First-principles data

ZnC4N4H2S6 (Pbcn) was studied in HSE06, where its theoretical energy gap equals 3.29 eV.

NbMn2Co3 (Cmmm) was studied in r²SCAN, where its 4d-projected electron count per Nb site in the occupied bands equals 4.4, its mean energy of the filled niobium 4d states measured from the Fermi level equals -3.04 eV, its 3d-projected electron count per Mn site in the occupied bands equals 5.7, its mean energy of the filled manganese 3d states measured from the Fermi level equals -2.37 eV, its 3d-projected electron count per Co site in the occupied bands equals 7.8 and its mean energy of the filled cobalt 3d states measured from the Fermi level equals -2.19 eV.

Within r²SCAN+rVV10, CeLa3Cs4Te8 (R-3m, No. 166) is found to have an EFG V_zz (La) of 2.22 ×10²¹ V/m², a η of the EFG at La of 0.11, a size of the La NMR quadrupolar coupling C_Q of 11.0 MHz and a maximum lanthanum nuclear quadrupole resonance (NQR) frequency of 2.36 MHz.

Ga4Pr9 (I4/m, No. 87) was studied in r²SCAN, where its bare conduction-electron plasma energy E_p equals 1.94 eV, its minimum unscreened plasma energy over polarizations equals 1.71 eV, its energy of the lowest-lying plasmon equals 12.40 eV, its plasmonic quality factor −ε_1/ε_2 at 633 nm equals 0.08, its fraction of incident sunlight absorbed by an opaque specimen equals 42 % and its T_vis of a 10 nm film equals 21 %.

A randomly mixed alloy of CdSn0.633Si0.367P2 (I-42d, No. 122) was studied in r²SCAN+rVV10, where its average volume per atom equals 23.6 Å3/atom.

Within r²SCAN with spin–orbit coupling, Zn8Co4Sc (I4/mmm, No. 139) is found to have a magnetic polarization J (spin only) of 0.38 T.

Within r²SCAN with HSE06 band edges, O_i in dysprosium iodate (P21/c, No. 14) (chemical potentials set by the host's decomposition products) is found to have a formation energy in the 0 charge state with the Fermi level at the valence band maximum of 1.74 eV and a formation energy in the -1 charge state with the Fermi level at the valence band maximum of 4.16 eV.

strontium niobium oxynitride (Ima2, No. 46) was studied in r²SCAN, where its nearest-neighbour bond length d(Nb–N) equals 1.84 Å, its nearest-neighbour bond length d(Nb–O) equals 1.95 Å and its nearest-neighbour bond length d(Sr–O) equals 2.57 Å.

As measured, ZrS2 (P-3m1) has a refractive index of 3.14 (in the basal plane). Within r²SCAN shifted to the HSE06 gap, zirconium disulfide (P21/m, No. 11) is found to have a principal refractive index at 589 nm (axis close to the bc-plane normal) of 3.30, a refractive index at 589 nm for light polarized along b of 3.39 and a refractive index n for 589 nm light polarised at 9° to the c axis of 3.83.

Within r²SCAN, MgPtB2O6 (R-3, No. 148) is found to have an electron DOS mass m_de of 11 m_0, an electron effective density of states (Nc) at 300 K of 9.2e+20 cm⁻³, an E_CB2 − E_CB1 of 0.13 eV, a m_h* of 2.2 m_0, a density of states effective mass of holes of 7.7 m_0 and an effective DOS N_v (T = 300 K) of 5.4e+20 cm⁻³.

NbP4O12 (C2/c) (at 600 K) was studied in r²SCAN, where its cubic anharmonic force as a percentage of the harmonic force at classical thermal displacements equals 19.

Cs2GeCl3F (Pnma, No. 62) was studied in r²SCAN, where its average volume per atom equals 32.9 Å3/atom.

BiTlO2 (C2/c, No. 15) was studied in r²SCAN+rVV10, where its nearest-neighbour bond length d(Bi–O) equals 2.14 Å and its nearest-neighbour bond length d(Tl–O) equals 2.54 Å.

MgOsO4 (Pnc2) was studied in GGA-PBEsol, where its Debye temperature derived from elastic moduli equals 520.1 K.

Nb2MgO5 (Cmcm, No. 63) was studied in r²SCAN, where its magnetic moment equals 0.00 μB per atom.

Within HLE17, Rb2Au2HfS4 (C222) is found to have a directional harmonic mean hole mass ⟨1/m_h*⟩⁻¹ of 0.867 m_0.

HfBaSe3 (C2/c, No. 15) was studied in r²SCAN+rVV10, where its EFG V_zz (Ba) equals 4.98 ×10²¹ V/m², its η of the EFG at Ba equals 0.73, its size of the Ba NMR quadrupolar coupling C_Q equals 28.4 MHz, its maximum barium nuclear quadrupole resonance (NQR) frequency equals 15.4 MHz, its EFG V_zz (Hf) equals -12.8 ×10²¹ V/m² and its η of the EFG at Hf equals 0.47.

Within r²SCAN, AlZn3Zr2 (Pmm2, No. 25) is found to have a formation energy per atom of -0.43 eV atom⁻¹.

Within r²SCAN, GaLa2Ge2 (C2/m, No. 12) is found to have an elastic shear modulus of 42.9 GPa, a Young modulus of 106 GPa, a Poisson's coefficient ν of 0.23, a calculated density of 6.47 g/cm³, a bulk modulus −V(∂P/∂V) of 65.2 GPa and an elastic anisotropy (universal index) of 0.77.

MgCd2Te3 (C2) (+4.5% shear strain between [100] and [010]) was studied in GGA-PBEsol, where its average nearest-neighbour interatomic distance equals 2.818 Å, its shortest bond length from Te to its first coordination sphere equals 2.804 Å and its distance from tellurium to the furthest atom in its first coordination sphere equals 2.849 Å.

RbH2PO3S (Cm, No. 8) was studied in r²SCAN, where its m_e* equals 0.45 m_0.

Within HSE06, ordered Mg0.5Hg0.5Te (Pmn21, No. 31) (at 3 GPa) is found to have a min. optical phonon freq. at Γ (imag. as negative) of 19.09 1/cm.

Within r²SCAN, Heusler InCu2Sc (Fm-3m, No. 225) is found to have an elastic shear modulus of 52 GPa and a Young modulus of 135 GPa.

Ni8GaSb2 (C2/m) was studied in r²SCAN, where its absorptive part of the interband relative permittivity at 0.5 eV equals 73, its absorptive part of the interband relative permittivity at 0.75 eV equals 44, its absorptive part of the interband relative permittivity at 1 eV equals 36, its absorptive part of the interband relative permittivity at 1.25 eV equals 34, its absorptive part of the interband relative permittivity at 1.5 eV equals 27 and its absorptive part of the interband relative permittivity at 2 eV equals 18.

A two-dimensional crystal of ScSeCl (Pmmn, No. 59) (layer count 2) was studied in HSE06+D3, where its theoretical direct band gap equals 2.496 eV and its directional harmonic mean hole mass ⟨1/m_h*⟩⁻¹ equals 0.357 m_0.

Within r²SCAN+rVV10 shifted to the HSE06 gap, SmTlSe2 (R-3m, No. 166) (remark: 4f levels left out) is found to have a theoretical absorption onset relative to the band gap of 0.95 eV, an optical absorption edge at 10 μm⁻¹ (direct transitions only) of 3.38 eV, a coefficient of direct absorption for 589 nm light of 0.00 per μm and a limiting efficiency of a 0.5-micrometre-thick solar cell based on the direct absorption spectrum of 6.0 %.

Within HSE06 with spin–orbit coupling, holes in RbAsO2 (Pbcm) is found to have a peak thermoelectric power factor per relaxation time at 300 K of 14 ×10¹⁰ W/(m K² s), a peak thermoelectric power factor per relaxation time at 600 K of 19 ×10¹⁰ W/(m K² s) and a peak thermoelectric power factor per relaxation time at 900 K of 18 ×10¹⁰ W/(m K² s).

The (101) face of Cd2Sr (Imma, No. 74) (terminated by 2 Cd, with Sr beneath) was studied in r²SCAN, where its vertical relaxation of surface cadmium (negative towards the centre of the slab) equals -0.07 Å.

SrGa2SiO6 (C2/c) was studied in r²SCAN, where its 4s-projected electron count per Ga site in the occupied bands equals 0.5, its Ga 4s-band center vs. VBM (occupied states) equals -5.77 eV, its 4p-projected electron count per Ga site in the occupied bands equals 0.8, its Ga 4p-band center vs. VBM (occupied states) equals -3.34 eV, its 3p-projected electron count per Si site in the occupied bands equals 0.9 and its Si 3p-band center vs. VBM (occupied states) equals -4.21 eV.

IrLaSiP (P4/nmm, No. 129) was studied in HSE06, where its formation energy per atom equals -1.34 eV atom⁻¹.

Ru2Ba4Na2O11 (Amm2, No. 38) was studied in r²SCAN shifted to the HSE06 gap, where its index of refraction for a-polarized light (589 nm) equals 2.38, its refractive index at 589 nm for light polarized along b equals 2.53 and its n (E ∥ c, λ = 589 nm) equals 2.36.

Within r²SCAN, NaPHSe3 (C2/m, No. 12) is found to have a m_h* along b of 0.63 m_0, a hole effective mass at 4 degrees from the crystallographic a direction of 0.66 m_0 and a hole effective mass at 4° from the normal to the ab plane of 8.8 m_0.